Computed values

When monoclinic silica (SiO2) in C2/c, monoclinic is calculated with PBE, the volume of the conventional unit cell is 373.8 Å³, the number of formula units Z is 8 and the volume per atom is 15.58 Å³.

We ran HSE12 on PdRhCo3 in Cmmm (remark: doubtful: the cell isn't fully relaxed) and found that its cell volume (Z = 4) is 266.4 Å³.

When tetragonal CN4Ta2Zr3 in I4/mmm, tetragonal is calculated with PBEsol, the unit-cell volume (20 atoms) is 228.4 Å³.

We ran r2SCAN on triclinic InO10Tl3Zr2 in P-1, triclinic and found that its conventional cell volume (Z = 1) is 214.9 Å³.

When YInN2 in Imm2 is calculated with PBE, the volume of the conventional unit cell (Z = 8) is 448.0 Å³.

We ran r2SCAN on tetragonal B2InN4Sc in I-42m, tetragonal and found that its cell volume V is 155.5 Å³, its number of formula units Z is 2 and its volume per atom is 9.720 Å³.

When rhombohedral Cd8S6SeTe in R3m, rhombohedral is calculated with r2SCAN50, the conventional cell volume (hexagonal axes, 48 atoms) is 1268 Å³ and the volume per atom is 26.41 Å³.

When TiMoC2 in R-3m is calculated with r2SCAN, the unit cell volume (hexagonal axes) is 122.0 Å³ and the number of formula units Z is 3.

We ran PET-OMAD-S (machine-learned potential) on monoclinic Se3Ta2 in P2_1/m, monoclinic and found that its cell volume (10 atoms) is 193.8 Å³.

When Cu2CdSnTe4 in I-42m is calculated with r2SCAN, the unit cell volume (16 atoms) is 483.7 Å³ and the volume per atom is 30.23 Å³.

We ran r2SCAN on rhombohedral Ge3S2Se3Sn2 in R3m, rhombohedral and found that its volume of the unit cell (hexagonal axes) is 737.4 Å³ and its number of formula units Z is 3.

When tetragonal AlAs3Mn3 in P4_2/mnm, tetragonal is calculated with r2SCAN+rVV10, the conventional cell volume (28 atoms) is 584.6 Å³.

We ran r2SCAN+rVV10 on LuYAg2S4 in Imm2 and found that its cell volume V (16 atoms) is 338.4 Å³.

When trigonal InNPSc in P3m1, trigonal is calculated with PBE, the unit-cell volume (Z = 1) is 79.38 Å³.

When tetragonal AgO4VZn in I-4, tetragonal is calculated with r2SCAN, the cell volume V (14 atoms) is 213.4 Å³ and the volume per atom is 15.24 Å³.

When tetragonal CuP2Sm in I4/mmm, tetragonal is calculated with PBE, the unit-cell volume is 283.5 Å³ and the number of atoms in the cell is 16.

When tetragonal magnesium thiogallate (MgGa2S4) in P-42m, tetragonal is calculated with PBEsol, the cell volume V is 150.8 Å³, the number of atoms in the cell is 7 and the volume per atom is 21.54 Å³.

We ran r2SCAN on orthorhombic Be2GeO4 in Cmc2_1, orthorhombic and found that its cell volume V is 255.1 Å³ and its number of formula units Z is 4.

When AgTe3 in Im-3m is calculated with r2SCAN, the unit-cell volume (8 atoms) is 228.4 Å³ and the volume per atom is 28.55 Å³.

We ran r2SCAN+D3(BJ) on trigonal HfSeTe in P3m1, trigonal and found that its volume of the conventional unit cell (3 atoms) is 84.12 Å³.

We ran r2SCAN+rVV10 on tetragonal BiLuNa2S4 in I-4m2, tetragonal and found that its unit cell volume (16 atoms) is 351.2 Å³.

We ran PBEsol on monoclinic S2SeSn5Te2 in C2/m, monoclinic and found that its conventional cell volume is 536.2 Å³ and its number of atoms in the cell is 20.

We ran r2SCAN on cubic AlMoRu2 in Fm-3m, cubic and found that its conventional cell volume is 225.2 Å³ and its number of formula units Z is 4.

When hexagonal Co2Ir in P6/mmm, hexagonal is calculated with r2SCAN, the unit-cell volume (3 atoms) is 36.69 Å³.

We ran r2SCAN on cubic HfN4Sc3 in Pm-3m, cubic and found that its unit cell volume (8 atoms) is 90.91 Å³ and its volume per atom is 11.36 Å³.

When orthorhombic CdNa2Se4Sn in Pmn2_1, orthorhombic is calculated with r2SCAN+rVV10, the volume of the conventional unit cell (16 atoms) is 485.0 Å³.

We ran r2SCAN on tetragonal AlKO4Sn in I-4, tetragonal and found that its unit-cell volume (Z = 2) is 247.1 Å³.

We ran r2SCAN on Pt2Au2IrO5 in Pm and found that its cell volume V is 992.8 Å³, its number of formula units Z is 8 and its volume per atom is 12.41 Å³.

When rhombohedral tin disulfide (SnS2) in R-3m, rhombohedral is calculated with PET-MAD-S 1.6+D3(BJ) (machine-learned potential), the volume of the unit cell (hexagonal axes) is 618.9 Å³ and the number of atoms in the cell is 27.

We ran PBEsol on hexagonal Ga2Lu3Mg3Ni in P-62m, hexagonal and found that its unit cell volume (Z = 1) is 180.7 Å³.

When tetragonal CuRh4 in I4/m, tetragonal is calculated with LDA, the unit cell volume is 129.2 Å³ and the number of formula units Z is 2.

We ran TM on hexagonal NaRbS4Sc2 in P-6m2, hexagonal and found that its volume of the conventional unit cell (8 atoms) is 175.2 Å³.